Calculated properties

Compound  Theory  Remark  Result
NdS(100) (Fm-3m) on HfRu(100) (Pm-3m)  r2SCAN+rVV10  -  work of separation 2.47 J/m²; shortest distance across 2.37 Å; contact potential -1.73 eV
P4/mmm Ba2Nb5O9(001) on Amm2 BaTiO3(100)  r2SCAN+rVV10  this method failed a lab check: work of separation  work of separation 2.92 J/m²